Computed values

intermetallic Sr2Ca3Ga2 (space group C2/m); r²SCAN; hull distance: 50 meV atom⁻¹; cohesive energy per atom: 2.50 eV atom⁻¹; density of states at the Fermi level: 0.83 per eV per atom; unrenormalised electronic heat capacity coefficient: 13.65 mJ/(mol K²); density ρ: 2.89 g/cm3
intermetallic Ga2Sn (space group I4/mmm); r²SCAN; hull distance: 199 meV atom⁻¹; cohesive energy per atom: 2.78 eV atom⁻¹; density of states at the Fermi level: 0.39 per eV per atom; unrenormalised electronic heat capacity coefficient: 2.79 mJ/(mol K²); density ρ: 6.75 g/cm3; SOC-corrected formation energy: 0.201 eV atom⁻¹
VCrB3 (space group Cmcm); r²SCAN; hull distance: 0.0 meV atom⁻¹; cohesive energy per atom: 5.99 eV atom⁻¹; density of states at the Fermi level: 0.40 per eV per atom; unrenormalised electronic heat capacity coefficient: 4.65 mJ/(mol K²); density ρ: 5.60 g/cm3
intermetallic Y5CuAg4 (space group P4/mmm); r²SCAN; hull distance: 7 meV atom⁻¹; cohesive energy per atom: 3.90 eV atom⁻¹; density of states at the Fermi level: 0.56 per eV per atom; unrenormalised electronic heat capacity coefficient: 13.1 mJ/(mol K²); density ρ: 6.72 g/cm3
intermetallic TiNb2Mo6 (space group P-1); r²SCAN; hull distance: 44 meV atom⁻¹; cohesive energy per atom: 5.80 eV atom⁻¹; density of states at the Fermi level: 0.60 per eV per atom; unrenormalised electronic heat capacity coefficient: 12.78 mJ/(mol K²); density ρ: 9.27 g/cm3
intermetallic Y2Au3Ga4Al (space group P-4m2); r²SCAN; hull distance: 10 meV atom⁻¹; cohesive energy per atom: 4.02 eV atom⁻¹; density of states at the Fermi level: 0.35 per eV per atom; unrenormalised electronic heat capacity coefficient: 8.3 mJ/(mol K²); density ρ: 9.30 g/cm3; SOC-corrected formation energy: -0.700 eV atom⁻¹
lanthanum indium arsenide La10In3As3 (space group P-62m); r²SCAN; hull distance: 108 meV atom⁻¹; cohesive energy per atom: 4.31 eV atom⁻¹; density of states at the Fermi level: 0.75 per eV per atom; unrenormalised electronic heat capacity coefficient: 28.3 mJ/(mol K²); density ρ: 6.38 g/cm3
intermetallic HfZrNi (space group Fmmm); r²SCAN; hull distance: 19 meV atom⁻¹; cohesive energy per atom: 5.88 eV atom⁻¹; density of states at the Fermi level: 0.76 per eV per atom; unrenormalised electronic heat capacity coefficient: 5.40 mJ/(mol K²); density ρ: 10.1 g/cm3; SOC-corrected formation energy: -0.321 eV atom⁻¹
intermetallic CaAu4Zn2 (space group I4/mmm); r²SCAN; hull distance: 0.0 meV atom⁻¹; cohesive energy per atom: 3.17 eV atom⁻¹; density of states at the Fermi level: 0.29 per eV per atom; unrenormalised electronic heat capacity coefficient: 4.83 mJ/(mol K²); density ρ: 12.46 g/cm3; SOC-corrected formation energy: -0.503 eV atom⁻¹
intermetallic Ni5Zn (space group P-62m); r²SCAN; hull distance: 52 meV atom⁻¹; cohesive energy per atom: 4.16 eV atom⁻¹; density of states at the Fermi level: 1.34 per eV per atom; unrenormalised electronic heat capacity coefficient: 18.96 mJ/(mol K²); density ρ: 9.15 g/cm3
BaTl2 (space group P63/mmc); r²SCAN; hull distance: 0.0 meV atom⁻¹; cohesive energy per atom: 2.58 eV atom⁻¹; density of states at the Fermi level: 0.12 per eV per atom; unrenormalised electronic heat capacity coefficient: 0.84 mJ/(mol K²); density ρ: 8.73 g/cm3; SOC-corrected formation energy: -0.566 eV atom⁻¹
AcRu2B2 (space group Fddd); r²SCAN; hull distance: 0.0 meV atom⁻¹; cohesive energy per atom: 6.22 eV atom⁻¹; density of states at the Fermi level: 0.42 per eV per atom; unrenormalised electronic heat capacity coefficient: 4.95 mJ/(mol K²); density ρ: 9.52 g/cm3; SOC-corrected formation energy: -0.528 eV atom⁻¹
Sc4NiCu2Zn (space group R-3m); r²SCAN; hull distance: 2 meV atom⁻¹; cohesive energy per atom: 4.10 eV atom⁻¹; density of states at the Fermi level: 0.56 per eV per atom; unrenormalised electronic heat capacity coefficient: 10.56 mJ/(mol K²); density ρ: 5.27 g/cm3
intermetallic Y4CuAg2Zn (space group R-3m); r²SCAN; hull distance: 20 meV atom⁻¹; cohesive energy per atom: 3.75 eV atom⁻¹; density of states at the Fermi level: 0.58 per eV per atom; unrenormalised electronic heat capacity coefficient: 10.96 mJ/(mol K²); density ρ: 6.37 g/cm3
Cs3KTl2F9 (space group P-3m1); r²SCAN; hull distance: 60 meV atom⁻¹; cohesive energy per atom: 3.55 eV atom⁻¹; density of states at the Fermi level: 0.12 per eV per atom; unrenormalised electronic heat capacity coefficient: 4.2 mJ/(mol K²); density ρ: 5.45 g/cm3; SOC-corrected formation energy: -2.529 eV atom⁻¹
intermetallic MnPd8Zn2 (space group C2/m); r²SCAN; hull distance: 22 meV atom⁻¹; cohesive energy per atom: 3.92 eV atom⁻¹; density of states at the Fermi level: 0.47 per eV per atom; unrenormalised electronic heat capacity coefficient: 12.1 mJ/(mol K²); density ρ: 10.7 g/cm3